Formula	Symmetry	Functional	Remark	G0W0 quasiparticle lifetime of holes 2 eV below the Fermi level [fs]	Hole IMFP at 2 eV (G0W0) [nm]
TaBeB	P-6m2, #187	G₀W₀@r2SCAN	a lower bound	32.9	16.9